| Formula | Space group | Method | Magnetic moment per atom [μB/atom] |
|---|---|---|---|
| TlCu₂GaTe₄ | I4̄ | r2SCAN | 0.00 |
| Mn3(CO3)F5 | P-62m | r2SCAN+U | 0.00 |
| Na2Fe(O2)(PO4) | P-1 | r2SCAN+U | 0.00 |
| Ag₂SnTe₃ | Imm2 | HSE06 | 0.00 |